formula	symmetry	theory	result
sulvanite-type Cu3TaSe4	-	PET-MAD-S 1.6 (machine-learned potential)	unit cell volume 182.6 Å³; number of atoms in the cell 8; volume per atom 22.83 Å³
MnCoF4	No. 65	PBEsol	unit-cell volume (Z = 2) 144.5 Å³